According to r2SCAN+rVV10, AgSH (silver hydrosulfide) (Aem2) has a convex hull distance ΔE_hull of 24 meV/atom, a cohesive energy (E_coh) of 2.98 eV per atom and a crystallographic density D_x of 4.30 g/cc. According to r2SCAN meta-GGA, BaCaCuF7 (P2_1/c) has a bulk modulus B_0 of 59 GPa. At the r2SCAN meta-GGA level, MgZn3 (R-3m) shows a bulk modulus B_0 of 78 GPa. According to r2SCAN meta-GGA, TaMnCoIr (Pmmm) has an average Ta Bader charge of 1.29 e, an average Mn Bader charge of 0.73 e, an average Co Bader charge of -0.41 e and an average Ir Bader charge of -1.62 e. At the HSE06 hybrid DFT level, LaPdP (I4_1md) shows a bulk modulus B_0 of 111 GPa. According to r2SCAN meta-GGA, SrAuSn2 (P2_1/m) has a C44 of 32.2 GPa, a C55 of 20.6 GPa, a C66 of 27.9 GPa, a C15 of 1.3 GPa, a C25 of 6.9 GPa and a C35 of -3.5 GPa. According to r2SCAN+rVV10 with HSE06 band edges, the I4_1/amd Sn(100)/P31c Ge3N4(10-10) interface (remark: this method failed a lab check: a barrier's change between two metals on one substrate) has a Schottky barrier height for electrons of 2.22 eV and a Schottky barrier height for holes of 1.61 eV. At the r2SCAN meta-GGA level, Pt12Al3Sb (P4/mmm) shows a partial DOS of Pt 5d states at E_F per eV and Pt atom of 0.56, a partial DOS of Al 3p states at E_F per eV and Al atom of 0.021, a partial DOS of Sb 5s states at E_F per eV and Sb atom of 0.001 and a partial DOS of Sb 5p states at E_F per eV and Sb atom of 0.048.